Computed values

At the LDA level, Zr$_{3}$Ag$_{3}$Sn$_{2}$ (P4mm, tetragonal) shows a unit cell volume of 154.5 Å³ and a number of atoms in the cell of 8.

According to PBEsol, Sr$_{2}$RhPt$_{3}$Si$_{4}$ (P-4m2, tetragonal) has a unit cell volume (10 atoms) of 176.7 Å³.

According to PET-OMat-S (machine-learned potential), Ca$_{2}$Rh$_{3}$Mg (R-3m, rhombohedral) has a unit cell volume (hexagonal axes) of 342.1 Å³ and a number of formula units Z of 3.

At the HSE06 level, dolomite-type BaSn(BO$_{3}$)$_{2}$ shows a unit cell volume (hexagonal axes) of 387.3 Å³ and a number of atoms in the cell of 30.